Simulation summary

With r2SCAN, we obtain for G-phase Zr6Ni7Al16 an energy above the convex hull of 0.0 meV/atom, a cohesion energy of 4.96 eV/atom, a total density of states (TDOS) at E_F of 0.43 per eV per atom, a γ_band of 29.6 mJ/(mol K²) and a mass density of 5.32 g/cm³.
Calculations on Hf2Mn [Cmcm, No. 63] with r2SCAN yield an energy above the convex hull of 92 meV/atom, a cohesion energy of 5.32 eV/atom, a total density of states (TDOS) at E_F of 0.61 per eV per atom, a γ_band of 4.29 mJ/(mol K²), a mass density of 11.56 g/cm³ and a formation energy E_f calculated with spin–orbit coupling (SOC) of -0.006 eV/atom.
With r2SCAN, we obtain for Cu2GeS3 [Imm2] an energy above the convex hull of 11 meV/atom, a cohesion energy of 3.83 eV/atom, a total density of states (TDOS) at E_F of 0.04 per eV per atom, a γ_band of 0.48 mJ/(mol K²) and a mass density of 4.47 g/cm³. In experiments on Cu2GeS3 (tetragonal), the density is 4.45 g/cm³.
With r2SCAN, we obtain for YCo3Ge2 [P6/mmm] an energy above the convex hull of 115 meV/atom, a cohesion energy of 4.69 eV/atom, a total density of states (TDOS) at E_F of 0.39 per eV per atom, a γ_band of 5.46 mJ/(mol K²) and a mass density of 7.96 g/cm³.